Simulation summary

| crystal | space group | method | remark | formation energy [eV atom⁻¹] |
|---|---|---|---|---|
| Ag2HgGeTe4 | I-4 | r2SCAN+rVV10 | - | -0.09 |
| TiCrPd$_{4}$ | C2/m | LDA | not the ground state; doubtful: it includes the strain energy of another functional's geometry | -0.34 |